Computed values

Q: What does r2SCAN meta-GGA give for SrPdO3 (Pnma)?
A: The energy above the convex hull is 43 meV atom⁻¹, the cohesive energy of the solid is 4.47 eV/atom and the D_calc is 6.50 g cm⁻³.

Q: What does r²SCAN+U give for IrNiLiF6 (P42nm)?
A: The energy above the convex hull is 19 meV atom⁻¹, the D_calc is 6.15 g cm⁻³ and the ΔE_f with SOC is -2.203 eV/atom.